First-principles data

Formula, Space group, Theory, Remark, Result
rhombohedral bismuth ferrite, -, DFT-r2SCAN, -, "unit cell volume (hexagonal axes, 30 atoms) 372.4 Å³"
AlZn₂Zr, Fm-3m, DFT-PBE, -, unit cell volume 269.8 Å³; number of atoms in the cell 16
InCr₂Si, P-1, DFT-r2SCAN, -, unit cell volume (Z = 20) 1288 Å³
TiZrC, F-43m, DFT-r2SCAN, -, unit cell volume (48 atoms) 745.4 Å³; volume per atom 15.53 Å³
GaIn₂Te₂S₂, Pm, PET-OMat-S (machine-learned potential), -, unit cell volume 424.0 Å³; number of atoms in the cell 14
GaSiO2, P1, DFT-r2SCAN, -, unit cell volume (80 atoms) 1283 Å³
anti-ReO3-type sodium nitride, -, MACE-MPA-0 (machine-learned potential), -, unit cell volume 107.6 Å³; number of atoms in the cell 4
In₈Se₅S₃, P3m1, PBE+D3(BJ), -, unit cell volume 452.7 Å³; number of atoms in the cell 16
Cu₂Mg₂S₃O₁₂, Pbcn, DFT-r2SCAN, -, unit cell volume (76 atoms) 933.3 Å³
zinc orthostannate, R-3, DFT-r2SCAN, -, unit cell volume (hexagonal axes) 1630 Å³; number of atoms in the cell 126
AlGaN₂, P4/mmm, DFT (LDA), -, unit cell volume 34.68 Å³; number of formula units Z 1
stishovite (silica), P4₂/mnm, DFT-PBE, -, unit cell volume 48.11 Å³; number of atoms in the cell 6
SnGe₂SeTeS, Cm, DFT-HSE06, doubtful: it relaxed to a cell whose proportions differ from the given one's by over 8%, unit cell volume (24 atoms) 622.9 Å³; volume per atom 25.95 Å³
Al₂In₃N₄Sb, R3m, PET-MAD-S 1.6 (machine-learned potential), -, unit cell volume (hexagonal axes) 494.5 Å³; number of atoms in the cell 30
BaPd2P2, P4/mmm, DFT-PBE, -, unit cell volume 106.8 Å³; number of formula units Z 1
SrGeTeO₆, P312, r2SCAN+rVV10, -, unit cell volume 120.1 Å³; number of atoms in the cell 9
InZr, P4/nmm, rVV10, -, unit cell volume 95.26 Å³; number of atoms in the cell 4
YbP2O6, Cc, DFT-r2SCAN, -, unit cell volume 956.9 Å³; number of atoms in the cell 72; volume per atom 13.29 Å³
SnLi₇, R-3m, DFT-PBE, -, "unit cell volume (hexagonal axes, 48 atoms) 896.2 Å³"
Zn₂Ti₃Zr₃Si, P-62m, PET-OMAD-S (machine-learned potential), -, unit cell volume (Z = 1) 158.5 Å³; volume per atom 17.61 Å³
HgZnTe2, R3m, Stillinger-Weber (force field), -, unit cell volume (hexagonal axes) 370.6 Å³; number of atoms in the cell 12
FrCrSe2, R-3m, MS2, -, unit cell volume (hexagonal axes) 318.6 Å³; number of formula units Z 3
AcCl₂F, P2₁/m, optB86b-vdW, -, unit cell volume (Z = 2) 193.8 Å³
BaPb2Br3I3, P-6, DFT-PBEsol, -, unit cell volume (9 atoms) 291.7 Å³